First-principles data

compound & space group & theory & result \\
\hline
ZnGaSnSb3 & Imm2 & r²SCAN+rVV10 & band centre from the Fermi level (filled shells, Sn 5s) -8.35 eV; electrons per atom (filled shells, Sn 5p) 2.4; electrons per atom (filled shells, Sb 5s) 1.6; band centre from the Fermi level (filled shells, Sb 5s) -9.69 eV; electrons per atom (filled shells, Sb 5p) 3.6; band centre from the Fermi level (filled shells, Sb 5p) -2.99 eV \\
C$_{5}$H$_{3}$CdN$_{5}$O$_{2}$ & P2$_{1}$/c & r²SCAN+rVV10 & energy above hull 284 meV/atom; cohesive energy 4.94 eV/atom; density 2.50 g/cm³ \\
Nb2ReB2 & P4/mbm & PBEsol with the coupling to phonons & Sommerfeld coefficient γ 5.90 mJ/(mol K²) \\
Fm-3m PbSe(111) on P63mc ZnS(0001)A [4H polytype], fit 2 & - & r²SCAN+rVV10 with HSE06 band edges & valence offset (film less substrate) 2.38 eV; conduction offset (film less substrate) -0.751 eV \\